First-principles data

Formula & Symmetry & Functional & Result \\
\hline
Cu$_{2}$HgSe$_{4}$Si & I$\bar{4}$2m, no. 121 & r2SCAN0 & unit-cell volume (Z = 2) 357.3 Å³; volume per atom 22.33 Å³ \\
RuScZr$_{2}$ & P4mm, no. 99 & r²SCAN & unit-cell volume (Z = 1) 81.72 Å³ \\